Calculated properties

r²SCAN predicts that BaMg2BiSb (space group P3m1) has a powder SHG coefficient of 7.54 pm/V, a largest nonlinear optical coefficient d with fundamental and second harmonic polarised in the same direction of 12.2 pm/V and a Miller's rule coefficient Δ of 0.012 pm/V. r2SCAN+rVV10 shifted to the HSE06 gap predicts that tetragonal Br2Cl4Cs2Pt (space group I4/mmm) has a theoretical E_onset − Eg of 0.70 eV, a direct absorption edge (α = 10 μm⁻¹) of 3.52 eV, an α_dir(589 nm) of 0.00 per μm and a η_max of an ideal 0.5 μm thick solar cell (direct transitions only) of 2.5 %. r2SCAN+D3(BJ) gives a sheet of Ti2PSe2 (space group R-3m) (3 layers) an energy of cleavage of 0.51 J/m2. PET-OMAD-S (machine-learned potential) predicts that tetragonal AlAuTi (space group I4mm) has a G_VRH of 51.27 GPa, an E_VRH of 135.9 GPa, an elastic stiffness coefficient c11 of 175.0 GPa, an elastic stiffness coefficient c12 of 87.60 GPa, an elastic stiffness coefficient c13 of 118.1 GPa and an elastic stiffness coefficient c33 of 171.4 GPa. r²SCAN gives trigonal GeSi9Sn2 (space group P3m1) (+1.2% [0001] uniaxial strain) a mean transverse normal strain of -0.173 %. LDA predicts that tetragonal AlNbRhW (space group P4mm) has a density of states within about 0.2 eV of the Fermi energy of 0.777 states/eV per atom and a mean carrier speed at the Fermi energy of 3.108 10⁵ m/s. r²SCAN gives hexagonal Ag5Co3F12 (space group P-62m) an average cobalt spin moment with its induced spin polarisation included of 3.32 μB. r²SCAN predicts that orthorhombic O4WY (space group Cmmm) has a density of states within about 0.2 eV of the Fermi energy of 0.404 states/eV per atom. HSE gives a (100) slab of tetragonal AgCd2GaO4 (space group I-42m) (thickness t = 5.1 Å) an E_vac − E_CBM of 4.99 eV. r²SCAN gives monoclinic Se3Tl2Zr (space group P21/m) a net magnetization of 0.00 μB/atom. r²SCAN gives Ru-99 Mossbauer data on monoclinic Mg2RuSi2 (space group C2/m) a Ru isomer shift relative to Ru metal of -0.26 mm/s, a quadrupolar coupling constant at the Ru nucleus of -0.33 mm/s, an electric field gradient Vzz at Ru of -4.22 ×10²¹ V/m² and an asymmetry parameter η of the Ru EFG tensor of 0.91. r²SCAN predicts that tetragonal lanthanum orthovanadate has an elastic stiffness coefficient c33 of 293.2 GPa, an elastic stiffness coefficient c44 of 37.01 GPa, an isotropic Poisson ratio (VRH) of 0.361, a polycrystalline longitudinal elastic wave velocity vl of 5.942 km/s, a vt (polycrystal) of 2.771 km/s and a Debye temperature ΘD from the average sound velocity of 375.1 K. r²SCAN gives the 99Ru Mössbauer spectrum of LaRu2Ge2B (space group P4/mmm) a Ru isomer shift relative to Ru metal of -0.43 mm/s, a quadrupolar coupling constant at the Ru nucleus of 0.36 mm/s, an electric field gradient Vzz at Ru of 4.70 ×10²¹ V/m² and an asymmetry parameter η of the Ru EFG tensor of 0.17. r2SCAN with HSE06 band edges gives the interface between Zr2Si and Si (001), with segregated N (remark: this method failed its lab check) an n-type barrier height of 0.39 eV and a p-type barrier height of 0.73 eV. r²SCAN predicts that hexagonal C4Ga4Si (space group P63mc) (under biaxial strain of +1.5% in the (0001) plane) has a me* of 0.27 mₑ. r²SCAN predicts that orthorhombic Si2YZn4 (space group Cmmm) has an average volume of yttrium atoms by Bader partitioning of 15.8 Å^3, an average volume of zinc atoms by Bader partitioning of 14.7 Å^3 and an average volume of silicon atoms by Bader partitioning of 20.2 Å^3.